{"formula": "ZnCdB4H16", "sg": "No. 35", "xc": "r2SCAN+D3(BJ)", "conventional cell volume [Å³]": 370.6, "number of formula units Z": 2}
{"formula": "Cs2Sr3I8", "sg": "C2/m", "xc": "r2SCAN+rVV10", "cell volume [Å³]": 1393, "number of formula units Z": 2, "volume per atom [Å³]": 53.56}
{"formula": "wurtzite-stannite Cu2CdSiSe4", "xc": "DFT-r2SCAN", "conventional cell volume [Å³]": 357.9, "number of formula units Z": 2, "volume per atom [Å³]": 22.37}
{"formula": "Hf5Ge3", "sg": "No. 193", "xc": "DFT-r2SCAN", "unit-cell volume [Å³]": 303.5, "number of atoms in the cell": 16}